Compound	Symmetry	Method	Result
Mn2Ti3O8	C2/m, no. 12	r2SCAN with spin–orbit coupling	MCA constant 0.030 MJ/m³; E_MAE 0.014 meV per magnetic atom
InCrF3	C2/m, no. 12	r2SCAN with spin–orbit coupling	MCA constant 0.71 MJ/m³; E_MAE 0.34 meV per magnetic atom
Cr4GeSe8	R-3m, no. 166	r2SCAN with spin–orbit coupling	MCA constant -1.48 MJ/m³; E_MAE -0.66 meV per magnetic atom; spin-only saturation magnetization μ₀M_s 0.42 T
ordered Rb1.5Na0.5MnBr4	P-3m1, no. 164	r2SCAN with spin–orbit coupling	MCA constant -0.12 MJ/m³; E_MAE -0.19 meV per magnetic atom
Zr3Fe	Immm	r2SCAN with spin–orbit coupling	MCA constant 0.21 MJ/m³; E_MAE 0.11 meV per magnetic atom
ZnMn3Cr8S16	R3m, no. 160	r2SCAN with spin–orbit coupling	MCA constant -0.0041 MJ/m³; E_MAE -0.0012 meV per magnetic atom; spin-only saturation magnetization μ₀M_s 0.43 T
Ti2FeNiPd2Al2	P-4m2, no. 115	r2SCAN with spin–orbit coupling	MCA constant 0.073 MJ/m³; E_MAE 0.050 meV per magnetic atom
Fe4Ni3	P6/mmm, no. 191	r2SCAN with spin–orbit coupling	MCA constant -2.32 MJ/m³; E_MAE -0.17 meV per magnetic atom; spin-only saturation magnetization μ₀M_s 1.94 T
Ni2PtIn	P4/mmm, no. 123	r2SCAN with spin–orbit coupling	MCA constant 0.98 MJ/m³; E_MAE 0.17 meV per magnetic atom; spin-only saturation magnetization μ₀M_s 0.20 T
BaTiCuAs2	I-4m2, no. 119	r2SCAN with spin–orbit coupling	MCA constant -0.10 MJ/m³; E_MAE -0.072 meV per magnetic atom; spin-only saturation magnetization μ₀M_s 0.08 T
La4FeO8	Cmmm, no. 65	r2SCAN with spin–orbit coupling	MCA constant 0.81 MJ/m³; E_MAE 0.92 meV per magnetic atom
Sr2BiRuO6	P21/c, no. 14	r2SCAN with spin–orbit coupling	MCA constant 0.20 MJ/m³; E_MAE 0.17 meV per magnetic atom
CoRh2Ir	I4/mmm, no. 139	r2SCAN with spin–orbit coupling	MCA constant -5.02 MJ/m³; E_MAE -1.7 meV per magnetic atom
MnRh3	Cmmm, no. 65	r2SCAN with spin–orbit coupling	MCA constant 0.047 MJ/m³
YMnSi	P4/nmm, no. 129	r2SCAN with spin–orbit coupling	MCA constant 0.33 MJ/m³; E_MAE 0.12 meV per magnetic atom
La3Co2Ni7	R-3m	r2SCAN with spin–orbit coupling	MCA constant 0.91 MJ/m³; E_MAE 0.51 meV per magnetic atom
VAu2Zn	P4/mmm, no. 123	r2SCAN with spin–orbit coupling	MCA constant -1.75 MJ/m³; E_MAE -0.70 meV per magnetic atom
Hf2FeGa3	P63/mmc, no. 194	r2SCAN with spin–orbit coupling	MCA constant -4.38 MJ/m³; E_MAE -2.6 meV per magnetic atom
Rb3MnCl5	I4/mcm, no. 140	r2SCAN with spin–orbit coupling	MCA constant -0.0009 MJ/m³
KFeHfS3	P21/m	r2SCAN with spin–orbit coupling	MCA constant 0.068 MJ/m³; E_MAE 0.056 meV per magnetic atom